DFT results

According to DFT-r2SCAN, triclinic Ag6In3Ga2 (space group P-1) has a plasma energy of 5.38 eV, a Fermi velocity vF (rms) of 9.03 ×10⁵ m/s, a resistivity–mean free path product (ρλ) of 16.2 ×10⁻¹⁶ Ω m², a smallest intraband plasma frequency of 4.65 eV, a maximum plasma frequency of 6.14 eV and a figure of merit ρλ along the optimal transport axis of 13.1 ×10⁻¹⁶ Ω m².